Computed values

LiBa3Tc2O9 (P-3m1) by DFT-r2SCAN -> D(E_F) 0.22 per eV per atom
Sc2Hf2C3 (C2/m) by DFT-r2SCAN -> D(E_F) 0.44 per eV per atom